Calculations on orthorhombic intermetallic Ba2ZnBi2 (space group Ibam, orthorhombic) with HSE06 with spin–orbit coupling yield a S_undoped(300 K) of 22 μV/K, a S_undoped(600 K) of 27 μV/K and a S_undoped(900 K) of 26 μV/K.
With HSE06 with spin–orbit coupling, we obtain for monoclinic AgBi2ClS3 (space group P21/m, monoclinic) a S_undoped(900 K) of 86 μV/K.
Calculations on tetragonal barium magnesium germanide (BaMg4Ge3) (space group P4/mmm, tetragonal) with r²SCAN with spin–orbit coupling (remark: The undoped crystal's own electrons and holes change the coefficient by 10 μV/K or more up to 10²⁰ per cm³ at 300 K, up to 10²¹ at 600 K and up to 10²¹ at 900 K, and the second set's often at heavier doping and lower temperature too. Those values hang on the overlap, and on giving electrons and holes the same relaxation time. r2SCAN can close a real gap. HSE06 gives these bands no gap) yield a S_undoped(300 K) of 32 μV/K, a S_undoped(600 K) of 38 μV/K and a S_undoped(900 K) of 32 μV/K.
Calculations on monoclinic Ag2CdGeSeTe3 (space group Cm, monoclinic) with r²SCAN with spin–orbit coupling (remark: The undoped crystal's own electrons and holes change the coefficient by 10 μV/K or more up to 10¹⁸ per cm³ at 300 K, up to 10¹⁹ at 600 K and up to 10²⁰ at 900 K, and the second set's often at heavier doping and lower temperature too. Those values, of which some even have their sign reversed, hang on the gap, and on giving electrons and holes the same relaxation time. r2SCAN usually makes a gap too narrow. HSE06 gives these bands a gap of 0.50 eV) yield a S_undoped(300 K) of -139 μV/K, a S_undoped(600 K) of -109 μV/K and a S_undoped(900 K) of -82 μV/K.